Computed values

Task: estimate the r2SCAN meta-GGA result for Rh4CuGa5 (P4/mmm).
Answer: plasma frequency ωp 4.14 eV, RMS Fermi velocity 5.77 ×10⁵ m/s, bulk resistivity × electron mean free path 18.3 ×10⁻¹⁶ Ω m², lowest plasma frequency ωp 4.07 eV, maximum plasma frequency 4.18 eV and ρ × λ (best axis) 17.9 ×10⁻¹⁶ Ω m²

Q: What does r2SCAN with the coupling to phonons give for Ti3InC4 (Pm-3m)?
A: The Sommerfeld constant from r2SCAN with any spin-orbit coupling correction included is 6.51 mJ/(mol K²).

Task: estimate the MACE-MPA-0 (machine-learned potential) result for CsSnSb (P63mc).
Answer: modulus of rigidity (Hill average) 10.18 GPa, polycrystalline Young's modulus (Hill) 25.77 GPa, C11 32.00 GPa, C12 11.79 GPa, C13 12.22 GPa and C33 28.27 GPa

Task: estimate the DFT (PBEsol) result for the (001) surface of Sc2TiNb2In (P4/mmm).
Answer: E_surf 1.2 J/m2